First-principles data

crystal  space group  system  experiment  method  work function [eV]
Sr2Ni  C2/m  (100) surface  -  r²SCAN  2.7
Ba₂InGa₃Al₄(001) surface  P4̄m2, tetragonal  Ba termination above Al  -  r²SCAN  1.9
FeGaGe(111) surface  Fddd, orthorhombic  -  -  r²SCAN  4.3
Y2CoGa8  P4/mmm  (100) surface, ending in Y2CoGa3 over 5 Ga  -  r²SCAN  3.6
Ba₃Sc₂O₇(101) surface  I4/mmm, tetragonal  half a layer of Ba termination above O, Ba and O  -  r²SCAN  3.9
Mo₂C (molybdenum hemicarbide)  P3̄1m, trigonal  (112̄1) surface plane, half a layer of C termination above 3 Mo  Mo2C (phase not stated): work function 4.74 eV  r²SCAN  4.7
FeB (iron monoboride)  Cmcm, orthorhombic  (010) surface plane, Fe termination above B  FeB (Pnma): work function 3.6 eV  r²SCAN  4.4
CuMnCr₄Se₈(111) surface  F4̄3m, cubic  Mn termination above 4 Se  -  r²SCAN  6.1
Hf₂TiN₃(001) surface  I4/mmm, tetragonal  -  -  r²SCAN  2.1
WCo₅(101̄1) surface  P6₃/mmc, hexagonal  -  -  r²SCAN  4.8
Ni₅Ge₃(101) surface  C2/c, monoclinic  no spin  -  r²SCAN  4.9
Ag₈P(110) surface  I4/mmm, tetragonal  12.1 Å film  -  r²SCAN  4.3